Computed values

We ran r²SCAN+U on rhombohedral sodium strontium uranium oxide NaSr3UO6 in R-3c and found that its effective mass of conduction electrons within the a–b plane is 5.3 m_0 and its electron effective mass m_e* along the c direction is 2.6 m_0.